Simulation summary

* Ba2HfO6Ta (Fm-3m): r²SCAN+rVV10 cell volume V (40 atoms) 558.8 Å³, volume per atom 13.97 Å³
* InNSm3 (Pm-3m): r2SCAN meta-GGA conventional cell volume 120.2 Å³, number of formula units Z 1
* La2ScInO (P4/mmm): r2SCAN meta-GGA unit cell volume (Z = 1) 119.0 Å³, volume per atom 23.80 Å³
* ZrW4Ti3Si8 (Pm): DFT (PBE) unit cell volume 239.1 Å³, number of atoms in the cell 16, volume per atom 14.94 Å³
* chalcopyrite CdGeAs2 (I-42d): r2SCAN meta-GGA cell volume V (Z = 4) 404.3 Å³
* N2YZr (R-3m): r2SCAN meta-GGA volume of the conventional unit cell (hexagonal axes) 157.8 Å³, number of atoms in the cell 12, volume per atom 13.15 Å³
* ruthenium monoaluminide (P2_13): rev-vdW-DF2 cell volume 112.1 Å³, number of atoms in the cell 8
* C15 Fe2Gd: PET-OMATPES (a learned potential that was trained on r²SCAN), at its own relaxed structure and not DFT's volume of the conventional unit cell (Z = 8) 400.8 Å³